Computed values

Formula & Symmetry & Method & Result \\
\hline
CaCu3V4O12 & R-3 & r²SCAN+U & elastic tensor component C11 374 GPa; elastic tensor component C12 143 GPa; elastic tensor component C13 153 GPa; elastic tensor component C33 388 GPa; elastic tensor component C44 130 GPa; elastic tensor component C14 -17.7 GPa \\
Sc2CoAl8 & P4/mmm & DFT (r2SCAN) & bare Drude plasma energy 4.39 eV; minimum principal-axis bare plasma energy ħω_p,min 2.79 eV; ħω of the lowest plasmon 16.03 eV; solar absorptance α_s (opaque) 43 %; T_lum (film thickness 10 nm) 17 %; hyperbolic bandwidth 0.00 eV \\